DFT results

Formula  Symmetry  Method  Remark  E_onset (direct absorption, α = 1/μm) [eV]  Calculated optical absorption onset relative to Eg [eV]  E_onset (direct absorption, α = 10/μm) [eV]  Direct absorption coefficient at 589 nm [per μm]  Ideal PCE at 0.5 μm absorber thickness (direct transitions only) [%]
K2PuW3O12  R-3m  r2SCAN shifted to the HSE06 gap  -  2.79  0.09  2.84  0.00  6.0
PH₄Cl  P4/nmm  r2SCAN+rVV10 shifted to the HSE06 gap  -  5.84  0.04  6.20  0.00  0.0
Li₂CrO₄·2H₂O  P2₁2₁2₁  r2SCAN shifted to the HSE06 gap  -  4.53  0.00  4.60  0.00  0.0
LiTlTc₂O₈  C2/m  r2SCAN shifted to the HSE06 gap  -  4.03  0.26  4.20  0.00  0.0
Ra₄CaMn₂MoO₁₂  R3m  r2SCAN+U shifted to the HSE06 gap  -  3.40  0.06  3.91  0.00  1.7
SrTcF₆  R3̄m  r2SCAN shifted to the HSE06 gap  -  5.91  1.60  6.97  0.00  0.0
C₇H₁₃NO₄  Pc  r2SCAN+rVV10 shifted to the HSE06 gap  -  6.64  0.03  6.71  0.00  0.0
SrMgCdBr₆  P3̄1c  r2SCAN+rVV10 shifted to the HSE06 gap  -  4.74  0.05  5.18  0.00  0.0
Ca2B5O9Br  Pnn2  r2SCAN shifted to the HSE06 gap  -  7.55  0.57  8.04  0.00  0.0
Rb₂TbYS₄  P2/m  r2SCAN+rVV10 shifted to the HSE06 gap  4f levels left out  3.84  0.63  3.92  0.00  0.2
Y4PdO7  P-1  r2SCAN shifted to the HSE06 gap  -  3.25  0.27  3.63  0.00  2.5
Rb₃Mg₂PaO₆  C2/m  r2SCAN shifted to the HSE06 gap  -  5.42  0.39  6.33  0.00  0.0
thio-LISICON Li₄GeS₄  -  r2SCAN shifted to the HSE06 gap  -  3.93  0.29  4.62  0.00  0.1
C2H3N  P21/c  r2SCAN+rVV10 shifted to the HSE06 gap  -  8.35  0.16  8.47  0.00  0.0
CN₃SO₂F₃  P2₁/c  r2SCAN+rVV10 shifted to the HSE06 gap  -  6.30  0.08  6.33  0.00  0.0
CsS₂O₄  P2₁/c  r2SCAN shifted to the HSE06 gap  -  3.93  0.13  4.51  0.00  0.1
YCu₃(OH)₆Cl₃  P3̄m1  r2SCAN shifted to the HSE06 gap  -  4.03  0.06  4.44  0.00  0.0
CaSc₂O₄  Cmcm  r2SCAN shifted to the HSE06 gap  -  5.04  0.55  5.80  0.00  0.0
RbCuCl₃  Pbcn  r2SCAN+rVV10 shifted to the HSE06 gap  -  2.77  0.01  2.87  0.00  7.3
SrYInCl6  P-31c  r2SCAN+rVV10 shifted to the HSE06 gap  -  4.62  0.20  4.77  0.00  0.0
C₁₄H₈Cl₂N₂O  P1̄  r2SCAN+rVV10 shifted to the HSE06 gap  -  4.14  0.17  4.17  0.00  0.0
Rb2SrThSe4  P2/m  r2SCAN+rVV10 shifted to the HSE06 gap  -  3.43  0.68  3.67  0.00  2.3
rhombohedral ErOF  -  r2SCAN shifted to the HSE06 gap  4f levels left out  6.88  0.01  7.91  0.00  0.0
P₂TeO₆F₂  P3̄  r2SCAN+rVV10 shifted to the HSE06 gap  -  5.08  0.02  5.28  0.00  0.0
Ba(H2Se)(SeH)2  Pmc21  r2SCAN+rVV10 shifted to the HSE06 gap  -  4.12  0.12  4.37  0.00  0.0
(NH4)2C8O4F4  C2/m  r2SCAN+rVV10 shifted to the HSE06 gap  -  4.47  0.19  4.49  0.00  0.0
MnAsO₄  Cc  r2SCAN+U shifted to the HSE06 gap  -  2.92  0.07  3.11  0.00  5.4
TlUBr₆  Cc  r2SCAN+rVV10 shifted to the HSE06 gap  -  3.34  0.58  3.51  0.00  2.0
Cs₄SeF₂  Cmcm  r2SCAN+rVV10 shifted to the HSE06 gap  -  3.25  0.30  3.88  0.00  3.2
Pa₂O₅  C2/c  r2SCAN shifted to the HSE06 gap + SOC  -  4.96  0.85  5.48  0.00  0.0
Pb(XeF₂)₃(AsF₆)₂  C2/m  r2SCAN+rVV10 shifted to the HSE06 gap  -  4.41  0.01  4.66  0.00  0.0
CuH4P2O6  P21/c  r2SCAN shifted to the HSE06 gap  -  4.47  0.00  4.58  0.00  0.0